First-principles data

Calculations on NiUP2 (No. 129) with DFT-r2SCAN yield a net spin moment of 0.42 μ_B/atom. With DFT-r2SCAN, we obtain for a (111) slab of diamond-cubic Ge (No. 227) (Ge termination above Ge) a direction-averaged surface stress (tensile positive) of -0.5 N/m. With DFT-r2SCAN, we obtain for FeLaAsO (No. 129) a principal component of the electric field gradient at the arsenic site of -2.47 ×10²¹ V/m², a ηQ(As) of 0.22, a magnitude of CQ(As) of 18.6 MHz, a highest As NQR frequency of 9.36 MHz, a principal component of the electric field gradient at the oxygen site of 0.96 ×10²¹ V/m² and a ηQ(O) of 0.57. With r2SCAN+rVV10, we obtain for Sn3SrCl8 (No. 221) a highest Cl NQR frequency of 2.61 MHz. With DFT-HSE06, we obtain for natrochalcite-type Ni2NaH3S2O10 a calculated Eg^dir of 5.59 eV. With HSE06 + spin-orbit coupling, we obtain for electrons in WO2F2 (No. 63) a maximum PF/τ at 300 K of 14 ×10¹⁰ W/(m K² s), a maximum PF/τ at 600 K of 25 ×10¹⁰ W/(m K² s) and a maximum PF/τ at 900 K of 37 ×10¹⁰ W/(m K² s). With DFT-PBEsol, we obtain for PbCd3Te4 (No. 221) a formation energy of -0.26 eV per atom. With HSEsol+SOC, we obtain for NaGeSb (No. 186) a calculated band gap of 0.38 eV. Calculations on Sc2CSb (No. 194) with DFT-r2SCAN yield an interband contribution to ε2 at 0.5 eV of 26, an interband contribution to ε2 at 0.75 eV of 27, an interband contribution to ε2 at 1 eV of 35, an interband contribution to ε2 at 1.25 eV of 20, an interband contribution to ε2 at 1.5 eV of 15 and an interband contribution to ε2 at 2 eV of 13. With r2SCAN+rVV10, we obtain for tetragonal MoSi2(001) on top of monoclinic ZrSe3(001) a minimum atom–atom distance between film and substrate of 2.52 Å and an interfacial dipole of -0.29 eV. Calculations on RhNi7Mg3Y (No. 160) with DFT-r2SCAN yield a mean atomic volume of 13.8 Å3/atom. Calculations on CoNi4Cu (P4/mmm) with DFT-HSE06 yield a calculated band gap of 0.00 eV. Calculations on MnSrO2Br (No. 63) with r2SCAN+U yield a shear elastic modulus of 26 GPa and a Young's modulus (Y) of 66 GPa. Calculations on CsDyS2 (P63/mmc) (at 600 K) with r2SCAN+rVV10 yield a lattice thermal conductivity along the a axis of 2.2 W/m-K, a lattice thermal conductivity along [010] of 2.2 W/m-K and a κL along c of 1.3 W/m-K. With Boltzmann equation in PET-MAD, on a structure that the potential relaxed and DFT didn't, we obtain for CdCsSb (No. 194) (temperature: 300) a wave-like tunneling fraction of κL at 300 K from the Boltzmann transport equation with a machine learning potential of 2.00 %, a proportion of heat-carrying phonon scattering due to 4-phonon interactions at 300 K (Peierls-Boltzmann equation, machine-learning force field) of 23.0 %, a phonon mean free path at which the normalized cumulative κL reaches 0.5 (BTE with an MLFF, T = 300 K) of 19.4 nm, a phonon thermal conductivity along a at 300 K from the BTE with MLIP force constants of 2.57 W/m-K, a bb component of the lattice thermal conductivity tensor at 300 K (BTE with MLIP force constants) of 2.57 W/m-K and a κph ∥ c (300 K, BTE, ML potential) of 1.09 W/m-K. Calculations on Ca2Ni3B6 (Cmmm) with DFT-r2SCAN yield a bulk modulus B0 of 166 GPa.